tetragonal TbNaO2 in I4_1/amd, No. 141 | DFT-r2SCAN | principal component of the electric field gradient at the sodium site 2.34 ×10²¹ V/m² | (Vxx − Vyy)/Vzz at the Na site 0.00 | modulus of the sodium nuclear quadrupole coupling e²Qq/h 5.89 MHz | Na NQR frequency ν_NQR (highest line) 2.94 MHz | principal component of the electric field gradient at the oxygen site -0.61 ×10²¹ V/m² | (Vxx − Vyy)/Vzz at the O site 0.96